{"compound": "Be2 Ca1 P2", "space_group": "No. 164", "method": "r²SCAN", "modulus of elasticity in shear [GPa]": 66, "Young's modulus [GPa]": 156}
{"compound": "B6 Cr1 O18 Sc1 Sr6", "space_group": "No. 148", "method": "r²SCAN+U", "modulus of elasticity in shear [GPa]": 53.0, "Young's modulus [GPa]": 134, "Poisson's ratio ν": 0.27, "calculated density [g/cm^3]": 4.25, "incompressibility K [GPa]": 95.1, "universal anisotropic index": 0.30}
{"compound": "K2 O12 P4 Sr1", "space_group": "No. 82", "lab value": "density = 2.838 g/cm³ (tetragonal, X-ray diffraction)", "method": "r²SCAN", "modulus of elasticity in shear [GPa]": 23.5, "Young's modulus [GPa]": 55.4, "Poisson's ratio ν": 0.18, "calculated density [g/cm^3]": 2.84, "incompressibility K [GPa]": 28.7, "universal anisotropic index": 0.13}
{"compound": "Cs2 O12 Te1 W3", "space_group": "No. 173", "method": "r²SCAN", "modulus of elasticity in shear [GPa]": 29.6, "Young's modulus [GPa]": 75.7, "Poisson's ratio ν": 0.28, "calculated density [g/cm^3]": 6.45, "incompressibility K [GPa]": 45.7, "universal anisotropic index": 1.8}
{"compound": "Ni3 O12 Si4", "space_group": "No. 2", "method": "r²SCAN+U+rVV10", "modulus of elasticity in shear [GPa]": 38, "Young's modulus [GPa]": 92}
{"compound": "Fe3 Ni2 O24 P6 W1", "space_group": "No. 146", "method": "r²SCAN+U", "modulus of elasticity in shear [GPa]": 59.1, "Young's modulus [GPa]": 156, "Poisson's ratio ν": 0.32, "calculated density [g/cm^3]": 3.97, "incompressibility K [GPa]": 143, "universal anisotropic index": 0.14}
{"compound": "B2 RuGa", "space_group": "No. 221", "method": "r²SCAN", "modulus of elasticity in shear [GPa]": 103, "Young's modulus [GPa]": 269, "Poisson's ratio ν": 0.30, "calculated density [g/cm^3]": 10.5, "incompressibility K [GPa]": 227, "universal anisotropic index": 0.26}
{"compound": "Ir1 Zn5", "space_group": "No. 65", "method": "r²SCAN", "modulus of elasticity in shear [GPa]": 46.8, "Young's modulus [GPa]": 126, "Poisson's ratio ν": 0.34, "calculated density [g/cm^3]": 10.4, "incompressibility K [GPa]": 133, "universal anisotropic index": 1.4}
{"compound": "Ca3 Ga1 Ni8", "space_group": "No. 160", "method": "r²SCAN", "modulus of elasticity in shear [GPa]": 40.1, "Young's modulus [GPa]": 108, "Poisson's ratio ν": 0.34, "calculated density [g/cm^3]": 6.43, "incompressibility K [GPa]": 113, "universal anisotropic index": 0.17}
{"compound": "Cu2 O4 Sc1", "space_group": "No. 15", "method": "r²SCAN", "modulus of elasticity in shear [GPa]": 77.0, "Young's modulus [GPa]": 203, "Poisson's ratio ν": 0.32, "calculated density [g/cm^3]": 5.67, "incompressibility K [GPa]": 185, "universal anisotropic index": 0.54}
{"compound": "LiFe2F7", "space_group": "P21/c", "method": "r²SCAN+U", "modulus of elasticity in shear [GPa]": 34, "Young's modulus [GPa]": 82}
{"compound": "KSbO3-type Bi3Os3O11", "method": "PBEsol", "modulus of elasticity in shear [GPa]": 78, "Young's modulus [GPa]": 204}
{"compound": "Sr3In2As4", "space_group": "Pnnm", "method": "r²SCAN+rVV10", "modulus of elasticity in shear [GPa]": 28.8, "Young's modulus [GPa]": 71.3, "Poisson's ratio ν": 0.24, "calculated density [g/cm^3]": 5.12, "incompressibility K [GPa]": 42.6, "universal anisotropic index": 0.72}
{"compound": "Sc4MgGa3", "space_group": "R-3m", "method": "r²SCAN", "modulus of elasticity in shear [GPa]": 41.2, "Young's modulus [GPa]": 105, "Poisson's ratio ν": 0.27, "calculated density [g/cm^3]": 4.41, "incompressibility K [GPa]": 75.5, "universal anisotropic index": 2.5}
{"compound": "Cu4 Ga4 Zr3", "space_group": "No. 71", "method": "r²SCAN", "modulus of elasticity in shear [GPa]": 75.5, "Young's modulus [GPa]": 191, "Poisson's ratio ν": 0.26, "calculated density [g/cm^3]": 7.72, "incompressibility K [GPa]": 135, "universal anisotropic index": 0.32}
{"compound": "F4 Li1 Y1", "space_group": "No. 88", "lab value": "shear modulus = 32 GPa, Young's modulus = 76 GPa (laser rod material)", "method": "r²SCAN", "modulus of elasticity in shear [GPa]": 34, "Young's modulus [GPa]": 90}